Computed values

Q: What does DFT (r2SCAN) give for monoclinic Fe2Se3S in Pm (remark: without LO-TO splitting)?
A: The highest Γ-point phonon frequency is 368 cm-1.

Q: What does DFT (r2SCAN) give for Nb3Au2 on top of Cd2SeTe (001)?
A: The areal energy density of the interface is 0.37 J/m2.

Q: What does AM05 give for monoclinic LaPt2Zn2 in P2/m?
A: The N(E) within ~0.4 eV of E_F is 0.477 states/eV per atom.

Task: estimate the r²SCAN+rVV10 with HSE06 band edges result for CdS (10-10) (P6_3mc) on a Ca4As2O (101) (I4/mmm) substrate.
Answer: valence-band offset (film minus the substrate) -1.12 eV and conduction-band offset (film minus the substrate) -0.79 eV

Q: What does anisotropic Eliashberg theory in r²SCAN give for half-Heusler MgPdSb?
A: The anisotropic Eliashberg T_c (r2SCAN) is 0.0 K.

Task: estimate the DFT (r2SCAN) result for a (105)-oriented surface of tetragonal ZrTe in I4_1md.
Answer: surface formation energy 1.12 J/m2

Task: estimate the DFT (r2SCAN) result for CaMgAl in Pmmn.
Answer: volume per atom 26.1 A^3/atom

Q: What does DFT (r2SCAN) give for tetragonal K2ZnGeTe4 in I-42m?
A: The ΔE_f is -0.72 eV per atom.

Q: What does DFT (r2SCAN) give for orthorhombic MnRu6Si5 in Cmmm?
A: The largest local moment is 3.55 μB, the volume magnetization μ_0M is 0.00 T, the unsigned degree of spin polarisation at E_F is 0.00 % and the energy advantage of parallel spin alignment over the best alternative arrangement is -90 meV per magnetic atom.

Q: What does SCAN+rVV10 give for tetragonal Ni8Zn in I4/mmm (remark: doubtful: it includes the strain energy of another functional's geometry)?
A: The ΔE_f is -0.03 eV per atom.

Task: estimate the DFT (r2SCAN) result for trigonal ZnS in P3m1.
Answer: hole effective mass in the ab plane 1.1 m0 and effective mass of holes in the c direction 3.3 m0
In the lab, ZnS (wurtzite, P63mc) shows a hole mass of 0.49 m_e (in the basal plane, 298 K) and a hole mass of 1.4 m_e (along c, top valence band (Γ9), approximate).

Q: What does DFT (r2SCAN) give for tetragonal BaMgAu5Si2 in P4/mmm?
A: The mass density is 9.86 g/cc.

Q: What does r²SCAN+U give for a (001)-oriented surface of monoclinic Sr15Co8SnNb8O48 in C2 (no spin)?
A: The surface formation energy is 1.36 J/m2.

Q: What does perturbation theory (r²SCAN) give for cubic ScRhTe in F-43m?
A: The high-frequency dielectric constant used as input to AMSET is 15.1.

Task: estimate the HSE06+BSE result for Sc3SbIn2F14 in Imm2.
Answer: E_b^exc of the direct-exciton ground state 1.009 eV, excitation energy of the lowest-lying bright excitonic state 4.271 eV, strong-absorption edge at α = 10 × 10⁴ cm⁻¹ 4.175 eV, R(589 nm) 9.303 % and refractive index at 589 nm 1.878

Q: What does DFT (r2SCAN) give for Hf6ZrNb in Amm2?
A: The avg. Bader charge (Hf) is 0.12 e, the avg. Bader charge (Zr) is 0.61 e and the avg. Bader charge (Nb) is -1.34 e.

Task: estimate the Boltzmann equation in r²SCAN+U result for monoclinic Ni2V2O7 in P2_1/c (remark: without scattering by spins).
Answer: ratio of κ_ph along the most conductive direction to that along the least conductive (300 K, Boltzmann equation, r²SCAN+U) 1.19, lowest directional κ_L at room temperature (r2SCAN+U, phonon BTE) 7.48 W/mK and isotropically averaged lattice contribution to the thermal conductivity at room temperature (DFT+U, r2SCAN functional) 8.41 W/mK

Task: estimate the r²SCAN shifted to the HSE06 gap result for monoclinic PdZr2S4 in Cm.
Answer: static refractive index n(0) 3.33, ε_inf 11.1, refractive index at 589 nm 3.82, birefringence in the long-wavelength limit 0.143, optical birefringence at 589 nm 0.303 and energy at which direct absorption first reaches 1 per micrometre 1.32 eV

Task: estimate the HSEsol result for monoclinic Cu16Zn7InSn8PTe7Se24 in Cm.
Answer: volume per atom 23.9 A^3/atom

Q: What does DFT (r2SCAN) give for rhombohedral LaIrSi2 in R-3m?
A: The volume per atom is 19.4 A^3/atom.

Q: What does HSE06 + spin-orbit coupling give for trigonal CaZn2As2 in P-3m1?
A: The a-axis electrical conductivity per relaxation time σ/τ of the undoped material at 600 K is 8.4e-05 ×10¹⁸ per Ω m s, the a-axis electrical conductivity per relaxation time σ/τ of the undoped material at 900 K is 0.0079 ×10¹⁸ per Ω m s, the undoped electrical conductivity over relaxation time along the c axis at 600 K is 2.9e-05 ×10¹⁸ per Ω m s and the undoped electrical conductivity over relaxation time along the c axis at 900 K is 0.0028 ×10¹⁸ per Ω m s.

Task: estimate the r²SCAN with HSE06 band edges result for a scandium-on-copper antisite in 2H-CuScO2 in P6_3/mmc (in the growth that favours it most) (remark: further charges may be stable).
Answer: ΔE_f(q = -4) with the Fermi energy at the VBM 17.70 eV

Q: What does DFT (r2SCAN) give for orthorhombic TaCrGa in Imma?
A: The g(E_F) is 0.59 per eV per atom.

Q: What does r²SCAN + spin-orbit coupling give for tetragonal NbV4Ru5 in P4/mmm?
A: The anisotropy constant K is 0.074 MJ/m³ and the MAE is 0.032 meV per magnetic atom.

Task: estimate the DFT (r2SCAN) result for ZrTa3Co2 in Fmm2.
Answer: imaginary part of the dielectric constant due to interband transitions at 3 eV 19 and imaginary part of the dielectric constant due to interband transitions at 5 eV 10

Q: What does TASK give for cubic BeHg3S4 in P-43m?
A: The harmonic mean of the directional hole effective masses is 0.901 m0.

Q: What does r²SCAN+rVV10 give for a (001)-oriented surface of monoclinic Mn12As3PTe6 in Cm?
A: The surface formation energy is 0.45 J/m2.

Q: What does optB86b-vdW give for MoVS2Se2 in P3m1?
A: The magnetic moment per atom is 0.13 Bohr magnetons per atom.

Q: What does G0W0+BSE give for Cs2NaInF6 double perovskite?
A: The E_b^exc of the direct-exciton ground state is 2.266 eV, the excitation energy of the lowest-lying bright excitonic state is 7.402 eV and the real part of the complex refractive index at 589 nm with excitonic effects is 1.500.

Q: What does r²SCAN+rVV10 give for monoclinic Ge2SiSe6 in C2/c?
A: The bulk modulus is 23 GPa.

Q: What does DFT (r2SCAN) give for a (101)-oriented surface of tetragonal Ca2Pt7AlP3 in I-4m2 (outermost layer a half layer of Ca, subsurface Pt)?
A: The vacuum work function is 3.91 eV.

Task: estimate the hybrid DFT (HSE06) result for a boron-on-magnesium substitution complexed with a nitrogen-on-oxygen substitution in MgO.
Answer: pairing energy (energy cost of separating the pair) for E_F at midgap 2.10 eV and pairing energy (energy cost of separating the pair) for neutral defects 5.35 eV